Simulation summary

DFT (PBEsol) predicts that tetragonal iron arsenide (Fe2As) (space group P4/nmm) (remark: other calculations of this phase find no net moment) has a total spin moment of 3.19 μB/formula unit. WC gives hexagonal Mn3Sn intermetallic (space group P63/mmc) (remark: other calculations of this phase find no net moment) a total spin moment of 5.10 μB/formula unit. r2SCAN meta-GGA predicts that tetragonal lithium vanadium hydride (LiVH4) (space group P4/mmm) has a total spin moment of 0.00 μB/formula unit. DFT-LDA predicts that CdCl2-type NiI2 (space group R-3m) (remark: in its own antiferromagnetic order) has a total spin moment of 0.00 μB/formula unit.